DFT results

rSCAN predicts that InAl3Sb4 [No. 160] has a hole mass (harmonic mean over directions) of 0.176 m_e.